First-principles data

1. LaNi$_{2}$Ga (R$\bar{3}$m, rhombohedral): rSCAN density of states within about 0.2 eV of the Fermi level 0.687 states/eV per atom, mean Fermi velocity 4.041 10⁵ m/s
2. Zn$_{0.36}$Ga$_{0.33}$W$_{0.17}$In$_{0.14}$O$_{1.57}$ glass: r2SCAN+rVV10 (remark: a learned potential made the glass; this method failed its lab check; its conductivities tend to be low) Allen-Feldman thermal conductivity (600 K) 0.742 W/(m K)